First-principles data

AgHgSbS<sub>3</sub> (Cc) | LDA | unit-cell volume (Z = 4) 517.7 Å³
Tl(PF<sub>6</sub>)Ar<sub>2</sub> (P4/mbm) | r2SCAN | unit cell volume 421.4 Å³ | number of formula units Z 2 | volume per atom 21.07 Å³
intermetallic Fe<sub>6</sub>Pt<sub>3</sub>PdNi<sub>2</sub> (P4/mmm) | PBEsol | volume of the unit cell (Z = 1) 150.8 Å³
Y3Au2Cu3 (P-62m) | PET-OMat-S (machine-learned potential) | unit-cell volume 166.0 Å³ | number of formula units Z 1 | volume per atom 20.75 Å³
zirconium tantalum nitride Zr<sub>4</sub>Ta<sub>4</sub>N<sub>11</sub> (C2/m) | r2SCAN | conventional cell volume (38 atoms) 540.0 Å³
ordered Zr<sub>0.5</sub>Ti<sub>0.5</sub>ZnSi<sub>2</sub> (P4mm) | HSE03 | unit cell volume (8 atoms) 120.7 Å³
silver sodium beryllium fluoride AgNaBeF<sub>4</sub> (P6<sub>3</sub>) | r2SCAN | unit-cell volume 184.6 Å³ | number of formula units Z 2 | volume per atom 13.18 Å³
ordered HgS<sub>0.25</sub>Se<sub>0.25</sub>Te<sub>0.5</sub> (P-42m) | Stillinger-Weber (force field) | conventional cell volume 239.7 Å³ | number of atoms in the cell 8
hexagonal ZnSe | SevenNet-0 (machine-learned potential) | volume of the conventional unit cell 94.80 Å³ | number of formula units Z 2 | volume per atom 23.70 Å³
intermetallic Y<sub>2</sub>CuPt (Fm-3m) | SCAN | unit cell volume 328.7 Å³ | number of formula units Z 4 | volume per atom 20.54 Å³
intermetallic BaCdIn<sub>3</sub> (I-4m2) | MACE-MPA-0 (machine-learned potential) | volume of the conventional unit cell (10 atoms) 303.1 Å³
intermetallic TiPtCu<sub>4</sub> (F-43m) | r²SCAN+SOC | volume of the conventional unit cell (Z = 4) 303.2 Å³
Cs2PdTe2 (C2/m) | TM | cell volume (10 atoms) 375.0 Å³ | volume per atom 37.50 Å³
intermetallic Zr<sub>4</sub>CoNi (I422) | mBEEF | unit cell volume (Z = 2) 215.2 Å³
1T-PtSe<sub>2</sub> (P-3m1) | r²SCAN+rVV10 | conventional cell volume 63.48 Å³ | number of atoms in the cell 3
FrRbK<sub>2</sub>OBr<sub>2</sub> (I4mm) | SCAN+rVV10 | cell volume 477.2 Å³ | number of atoms in the cell 14 | volume per atom 34.09 Å³
InGa3Sb2N6 (P3m1) | PET-OMAD-S (machine-learned potential) | cell volume 169.3 Å³ | number of formula units Z 1
strontium zinc vanadium fluoride SrZnVF<sub>6</sub> (P312) | r²SCAN+U | cell volume (Z = 1) 130.5 Å³ | volume per atom 14.50 Å³
strontium tin nitride Sr<sub>9</sub>Sn<sub>3</sub>N<sub>2</sub> (P-3m1) | r2SCAN | volume of the unit cell 437.9 Å³ | number of atoms in the cell 14
PbCu<sub>2</sub>GeO<sub>4</sub> (I222) | r2SCAN | unit cell volume 208.9 Å³ | number of atoms in the cell 16 | volume per atom 13.06 Å³
potassium palladium hydride K<sub>2</sub>PdH<sub>6</sub> (Fm-3m) | LDA | unit cell volume 492.1 Å³ | number of formula units Z 4
TaWO4 (Cmmm) | PBE | cell volume (12 atoms) 140.1 Å³
TlVOF<sub>3</sub> (P2<sub>1</sub>) | PBE+U | unit cell volume 192.4 Å³ | number of atoms in the cell 12
BaSnRhGe2 (Fmm2) | HSE06 | volume of the conventional unit cell (Z = 4) 455.0 Å³